Formula, Symmetry, Case, Theory, Phonon frequency below which 50% of the heat is carried [cm⁻¹], Phonon frequency below which 90% of the heat is carried [cm⁻¹]
Ba2TaN3, C2/c, at 300 K, r²SCAN, 40, 294
tavorite vanadium fluorophosphate, -, 300 K, r2SCAN+U, 84, 289